DFT results

r2SCAN predicts that the (111) surface of Co3Pd (Pm-3m) (4.1 Å film) has a work function of 4.9 eV. r2SCAN gives trigonal Cu2RhY3 (P-3m1, no. 164) a plasma frequency of 5.08 eV, a rms Fermi velocity of 5.43 ×10⁵ m/s, a resistivity times mean free path of 10.9 ×10⁻¹⁶ Ω m², a lowest plasma frequency of 4.93 eV, a highest plasma frequency of 5.16 eV and a resistivity times mean free path along best axis of 10.7 ×10⁻¹⁶ Ω m². r2SCAN predicts that orthorhombic InNi2Y2 (Cmmm, no. 65) has a mean phonon frequency (Y) of 131 cm-1, a mean phonon frequency (Ni) of 147 cm-1 and a mean phonon frequency (In) of 97 cm-1. r2SCAN predicts that monoclinic Nb2Ti4C3S3 (C2/c, no. 15) has a volume of 13 Å³/atom.